First-principles data

LDA gives the (001) surface of P-containing Si at +3.5% strain and a relative Sb chemical potential of −0.44 eV a surface formation energy of 0.865 J/m², a potential at the clearing threshold of -0.960 eV, an average surface stress τ_avg of 0.400 N/m, an absolute chemical potential offset from the nearest phase boundary of 0.47 eV and a segregation energy E_seg of -0.413 eV.
r2SCAN gives Mn7NiSi12P in Cc an atomic volume of 11.8 Å3/atom.
LDA predicts that Li2MgIn in Fm-3m (remark: without LO-TO splitting) has a highest-frequency Γ mode without LO–TO splitting of 347 cm^-1.
PBEsol gives LiCu2Al in Fm-3m (fixed LiAg2Al cell) an average nearest-neighbor distance ⟨dNN⟩ of 2.701 angstrom and an average nearest-neighbor distance at the 8-coordinate Cu site of 2.701 angstrom.